Calculated properties

r²SCAN predicts that PtNi₃Y₂Si₄ [P-4m2] has a total spin magnetization with SOC of 0.56 μB per formula unit. PBEsol predicts that LaTeF [P-6m2] has a formation energy from the elements of -2.77 eV atom⁻¹. r²SCAN predicts that AuNb₂Ti [P4/mmm] has an absorption cross section per unit volume of a small sphere in water from 400 to 700 nm of 13 μm²/μm³ and an absorption cross section per unit volume of a small sphere in water from 700 to 1350 nm of 3.7 μm²/μm³. r²SCAN+rVV10 gives a film of I4/mmm OsAl₂ (001) on P2₁/c TaON (100), lattice match 2 a work of separation per unit area of 2.29 J/m², a minimum atom–atom distance between film and substrate of 1.71 Å and an interface dipole potential of -1.49 eV. r²SCAN with HSE06 band edges gives an aluminum-site vacancy (V_Al) in ordered In₀.₁₂₅Al₀.₈₇₅N [Cm] (2a site (0.09, 0, 0.67), in equilibrium with the host's decomposition products) a formation energy ΔE_f with the Fermi level at the center of the bandgap of 5.66 eV. r²SCAN gives YSeO₄F [C2/m] a highest polar longitudinal optical phonon frequency of 1021 cm^-1. vdW-DF3-opt2 predicts that SnBi₂Te₄ [R-3m] has a theoretical density of 7.36 g/cm3 and an energy relative to the most stable decomposition products of -6 meV atom⁻¹. In the lab, SnBi2Te4 (R-3m) shows a density of 7.49 g/cm³ (trigonal, calculated from lattice parameters). r²SCAN+rVV10 predicts that C₁₆H₁₀AuN₆NaS₆ [P2₁/c] has a DOS effective mass m_d* of the conduction band of 9.4 m_0, a 300 K effective density of conduction-band states N_C of 7.3e+20 cm⁻³, a ΔE to next CB of 0.00 eV, an effective hole mass of 3.6 m_0, an effective hole mass for density of states calculations of 3.2 m_0 and an effective DOS N_v (T = 300 K) of 1.4e+20 cm⁻³. r²SCAN+U predicts that Pu₃HgTl₄O₁₂ [C2/m] has a Pu–O nearest-neighbor distance of 1.81 Å, a Hg–O nearest-neighbor distance of 2.06 Å and a Tl–O nearest-neighbor distance of 3.01 Å. r²SCAN shifted to the HSE06 gap+SOC gives CdBiS₂Cl [Pnma] a calculated E_onset − E_g of 0.16 eV, a threshold energy for direct absorption of 10 per micrometer of 2.76 eV, a 589 nm absorption coefficient due to k-conserving transitions of 0.00 per μm and a theoretical maximum power conversion efficiency of a 0.5 μm thick solar cell from direct absorption of 13.9 %. r²SCAN with HSE06 band edges gives a nitrogen-site vacancy (V_N) in Y₄N₂S₃ [Pnnm] (remark: further charges may be stable) a no. of unpaired electrons for defect charge +3 of 0.00, a no. of unpaired electrons for defect charge +2 of 1 and a no. of unpaired electrons for defect charge +1 of 2. PBEsol gives Cu₄FeS₄ [I-42m] (at a pressure of 3 GPa) a total magnetic moment per atom of 0.44 μB/atom.